Within r2SCAN+rVV10, La6RhSe3S2 (C2/m, monoclinic) is found to have an unscreened free-electron (Drude) plasma energy of 2.36 eV, a lowest bare plasma energy over all polarisations of 1.97 eV, a lowest plasmon frequency of 11.60 eV, a solar absorptivity of the opaque material of 55 %, a light transmittance τv of a 10 nm layer of 64 % and a hyperbolic window width of 0.00 eV. Mn7O12 (Im-3, cubic) was studied in r2SCAN+U, where its unscreened free-electron (Drude) plasma energy equals 2.01 eV, its solar absorptivity of the opaque material equals 75 %, its light transmittance τv of a 10 nm layer equals 66 % and its ⟨ε2^inter⟩ (800–2500 nm) equals 2.6. Within DFT (r2SCAN), VRh2Pd (P4/mmm, tetragonal) is found to have an unscreened free-electron (Drude) plasma energy of 4.97 eV, a lowest bare plasma energy over all polarisations of 4.84 eV, a lowest plasmon frequency of 9.23 eV, a localized surface plasmon resonance quality factor −ε1/ε2 at 633 nm of 0.31, a solar absorptivity of the opaque material of 28 % and a light transmittance τv of a 10 nm layer of 9 %. Within DFT (r2SCAN), AgMnOTe (P4/nmm, tetragonal) is found to have an unscreened free-electron (Drude) plasma energy of 3.61 eV, a lowest bare plasma energy over all polarisations of 0.10 eV, a lowest plasmon frequency of 1.91 eV, an extent of the optically clear region above the plasmon energy of 0.08 eV, a solar absorptivity of the opaque material of 52 % and a light transmittance τv of a 10 nm layer of 75 %. Sc4PdGa3 (P4/mmm) was studied in DFT (r2SCAN), where its unscreened free-electron (Drude) plasma energy equals 3.34 eV, its lowest bare plasma energy over all polarisations equals 2.34 eV, its lowest plasmon frequency equals 13.76 eV, its localized surface plasmon resonance quality factor −ε1/ε2 at 633 nm equals 0.05, its solar absorptivity of the opaque material equals 42 % and its light transmittance τv of a 10 nm layer equals 22 %. Mn2FeRh3 (P4/mmm, tetragonal) was studied in DFT (r2SCAN), where its unscreened free-electron (Drude) plasma energy equals 4.57 eV, its lowest bare plasma energy over all polarisations equals 4.45 eV, its solar absorptivity of the opaque material equals 41 %, its light transmittance τv of a 10 nm layer equals 17 %, its hyperbolic window width equals 0.00 eV and its ⟨ε2^inter⟩ (800–2500 nm) equals 27. Within DFT (r2SCAN), AuSb2As (Cm, monoclinic) is found to have an unscreened free-electron (Drude) plasma energy of 7.23 eV, a lowest bare plasma energy over all polarisations of 6.09 eV, a lowest plasmon frequency of 15.96 eV, a localized surface plasmon resonance quality factor −ε1/ε2 at 633 nm of 0.45, a solar absorptivity of the opaque material of 25 % and a light transmittance τv of a 10 nm layer of 12 %. Within DFT (r2SCAN), ScPdPt (P63/mmc) is found to have an unscreened free-electron (Drude) plasma energy of 4.77 eV, a lowest plasmon frequency of 11.37 eV, a solar absorptivity of the opaque material of 45 %, a light transmittance τv of a 10 nm layer of 29 %, a hyperbolic window width of 0.00 eV and a ⟨ε2^inter⟩ (800–2500 nm) of 27. CaMgIn2 (P4/mmm, tetragonal) was studied in DFT (r2SCAN), where its unscreened free-electron (Drude) plasma energy equals 6.79 eV, its lowest bare plasma energy over all polarisations equals 6.60 eV, its lowest plasmon frequency equals 11.47 eV, its localized surface plasmon resonance quality factor −ε1/ε2 at 633 nm equals 1.3, its solar absorptivity of the opaque material equals 23 % and its light transmittance τv of a 10 nm layer equals 26 %. Within DFT (r2SCAN), SrPd4Sn6 (I-42m, tetragonal) is found to have an unscreened free-electron (Drude) plasma energy of 3.53 eV, a lowest plasmon frequency of 13.11 eV, a localized surface plasmon resonance quality factor −ε1/ε2 at 633 nm of 0.30, a solar absorptivity of the opaque material of 36 %, a light transmittance τv of a 10 nm layer of 21 % and a hyperbolic window width of 0.00 eV. Within DFT (r2SCAN), YPd6In5 (Cmmm) is found to have an unscreened free-electron (Drude) plasma energy of 5.19 eV, a lowest bare plasma energy over all polarisations of 4.57 eV, a lowest plasmon frequency of 11.86 eV, a localized surface plasmon resonance quality factor −ε1/ε2 at 633 nm of 0.36, a solar absorptivity of the opaque material of 36 % and a light transmittance τv of a 10 nm layer of 32 %. Within DFT (r2SCAN), IrGa (P2_13, cubic) is found to have an unscreened free-electron (Drude) plasma energy of 2.15 eV, a lowest plasmon frequency of 19.20 eV, a solar absorptivity of the opaque material of 49 %, a light transmittance τv of a 10 nm layer of 24 % and a ⟨ε2^inter⟩ (800–2500 nm) of 21. Within DFT (r2SCAN), LaIrSn2 (Cmcm) is found to have an unscreened free-electron (Drude) plasma energy of 4.29 eV, a lowest bare plasma energy over all polarisations of 2.38 eV, a lowest plasmon frequency of 13.61 eV, a solar absorptivity of the opaque material of 48 %, a light transmittance τv of a 10 nm layer of 32 % and a hyperbolic window width of 0.00 eV. Within DFT (r2SCAN), Nb3Ru5B2 (P4/mbm, tetragonal) is found to have an unscreened free-electron (Drude) plasma energy of 2.72 eV, a lowest bare plasma energy over all polarisations of 1.24 eV, an interband absorption edge of 0.38 eV, a solar absorptivity of the opaque material of 43 %, a light transmittance τv of a 10 nm layer of 11 % and a hyperbolic window width of 0.30 eV. Within DFT (r2SCAN), TaIr5Ga4 (P4/mmm, tetragonal) is found to have an unscreened free-electron (Drude) plasma energy of 5.43 eV, a lowest bare plasma energy over all polarisations of 5.03 eV, a lowest plasmon frequency of 22.14 eV, a solar absorptivity of the opaque material of 44 %, a light transmittance τv of a 10 nm layer of 28 % and a hyperbolic window width of 0.00 eV. Ce3B2N4 (Immm, orthorhombic) was studied in DFT (r2SCAN), where its unscreened free-electron (Drude) plasma energy equals 1.31 eV, its lowest bare plasma energy over all polarisations equals 0.77 eV, its lowest plasmon frequency equals 13.73 eV, its solar absorptivity of the opaque material equals 60 %, its light transmittance τv of a 10 nm layer equals 41 % and its hyperbolic window width equals 0.00 eV. NiPdBi2 (P-3m1, trigonal) was studied in DFT (r2SCAN), where its unscreened free-electron (Drude) plasma energy equals 6.34 eV, its lowest bare plasma energy over all polarisations equals 5.50 eV, its lowest plasmon frequency equals 14.78 eV, its localized surface plasmon resonance quality factor −ε1/ε2 at 633 nm equals 0.48, its solar absorptivity of the opaque material equals 30 % and its light transmittance τv of a 10 nm layer equals 22 %. HfTiCSe (P-3m1, trigonal) was studied in DFT (r2SCAN), where its unscreened free-electron (Drude) plasma energy equals 2.62 eV, its lowest bare plasma energy over all polarisations equals 2.03 eV, its lowest plasmon frequency equals 21.12 eV, its solar absorptivity of the opaque material equals 49 %, its light transmittance τv of a 10 nm layer equals 39 % and its hyperbolic window width equals 0.00 eV. Hf2Pd3In (Cmmm) was studied in DFT (r2SCAN), where its unscreened free-electron (Drude) plasma energy equals 3.90 eV, its lowest bare plasma energy over all polarisations equals 2.60 eV, its lowest plasmon frequency equals 12.49 eV, its localized surface plasmon resonance quality factor −ε1/ε2 at 633 nm equals 0.29, its solar absorptivity of the opaque material equals 44 % and its light transmittance τv of a 10 nm layer equals 41 %. tetragonal Mn2B (I4/mcm) was studied in DFT (r2SCAN), where its unscreened free-electron (Drude) plasma energy equals 2.13 eV, its lowest plasmon frequency equals 23.32 eV, its solar absorptivity of the opaque material equals 43 %, its light transmittance τv of a 10 nm layer equals 16 % and its ⟨ε2^inter⟩ (800–2500 nm) equals 40. Y2SnC (R-3m) was studied in DFT (r2SCAN), where its unscreened free-electron (Drude) plasma energy equals 4.34 eV, its lowest bare plasma energy over all polarisations equals 1.45 eV, its lowest plasmon frequency equals 13.09 eV, its interband absorption edge equals 0.71 eV and its solar absorptivity of the opaque material equals 50 %. Within DFT (r2SCAN), Sr2LaPt4Sn3 (P-4m2, tetragonal) is found to have an unscreened free-electron (Drude) plasma energy of 3.26 eV, a lowest bare plasma energy over all polarisations of 2.29 eV, a lowest plasmon frequency of 12.34 eV, a localized surface plasmon resonance quality factor −ε1/ε2 at 633 nm of 0.33, a solar absorptivity of the opaque material of 46 % and a light transmittance τv of a 10 nm layer of 37 %. Fe2P-type Mn2P (P-62m) was studied in DFT (r2SCAN), where its unscreened free-electron (Drude) plasma energy equals 2.55 eV, its lowest plasmon frequency equals 21.24 eV, its solar absorptivity of the opaque material equals 45 %, its light transmittance τv of a 10 nm layer equals 25 % and its ⟨ε2^inter⟩ (800–2500 nm) equals 37. Within DFT (r2SCAN), Y2RhGa3 (Cm, monoclinic) is found to have an unscreened free-electron (Drude) plasma energy of 3.82 eV, a lowest bare plasma energy over all polarisations of 3.31 eV, a lowest plasmon frequency of 14.14 eV, a localized surface plasmon resonance quality factor −ε1/ε2 at 633 nm of 0.11, a solar absorptivity of the opaque material of 43 % and a light transmittance τv of a 10 nm layer of 28 %. Within DFT (r2SCAN), beta-lithium aluminide is found to have an unscreened free-electron (Drude) plasma energy of 2.61 eV, a lowest plasmon frequency of 13.57 eV, a solar absorptivity of the opaque material of 40 %, a light transmittance τv of a 10 nm layer of 9 % and a ⟨ε2^inter⟩ (800–2500 nm) of 9.2. Within DFT (r2SCAN), Cu3SiSeS3 (Cm, monoclinic) is found to have an unscreened free-electron (Drude) plasma energy of 2.57 eV, a lowest bare plasma energy over all polarisations of 2.42 eV, a lowest plasmon frequency of 1.42 eV, an extent of the optically clear region above the plasmon energy of 0.00 eV, a solar absorptivity of the opaque material of 72 % and a light transmittance τv of a 10 nm layer of 88 %. YSc2 (R-3m, rhombohedral) was studied in DFT (r2SCAN), where its unscreened free-electron (Drude) plasma energy equals 2.45 eV, its lowest bare plasma energy over all polarisations equals 1.39 eV, its lowest plasmon frequency equals 12.56 eV, its localized surface plasmon resonance quality factor −ε1/ε2 at 633 nm equals 0.11, its solar absorptivity of the opaque material equals 44 % and its light transmittance τv of a 10 nm layer equals 27 %. Within DFT (r2SCAN), MoNi3Pd3 (P6_3/m, hexagonal) is found to have an unscreened free-electron (Drude) plasma energy of 2.18 eV, a lowest bare plasma energy over all polarisations of 2.10 eV, a lowest plasmon frequency of 8.90 eV, a localized surface plasmon resonance quality factor −ε1/ε2 at 633 nm of 0.28, a solar absorptivity of the opaque material of 31 % and a light transmittance τv of a 10 nm layer of 12 %. Within DFT (r2SCAN), CaLa5Ga6 (Cmmm) is found to have an unscreened free-electron (Drude) plasma energy of 3.39 eV, a lowest bare plasma energy over all polarisations of 3.18 eV, a lowest plasmon frequency of 11.27 eV, a localized surface plasmon resonance quality factor −ε1/ε2 at 633 nm of 0.21, a solar absorptivity of the opaque material of 38 % and a light transmittance τv of a 10 nm layer of 17 %. Cr4ZnGeC2 (P-6m2, hexagonal) was studied in DFT (r2SCAN), where its unscreened free-electron (Drude) plasma energy equals 2.89 eV, its lowest bare plasma energy over all polarisations equals 1.27 eV, its lowest plasmon frequency equals 13.65 eV, its localized surface plasmon resonance quality factor −ε1/ε2 at 633 nm equals 0.05, its solar absorptivity of the opaque material equals 45 % and its light transmittance τv of a 10 nm layer equals 28 %. ScRhPdBi (F-43m, cubic) was studied in DFT (r2SCAN), where its unscreened free-electron (Drude) plasma energy equals 4.66 eV, its lowest plasmon frequency equals 12.92 eV, its solar absorptivity of the opaque material equals 48 %, its light transmittance τv of a 10 nm layer equals 29 % and its ⟨ε2^inter⟩ (800–2500 nm) equals 17. Within DFT (r2SCAN), ordered Hf0.5Zr0.5NbGe (I4mm, tetragonal) is found to have an unscreened free-electron (Drude) plasma energy of 4.48 eV, a lowest bare plasma energy over all polarisations of 3.71 eV, a lowest plasmon frequency of 18.55 eV, a solar absorptivity of the opaque material of 43 %, a light transmittance τv of a 10 nm layer of 20 % and a hyperbolic window width of 0.00 eV.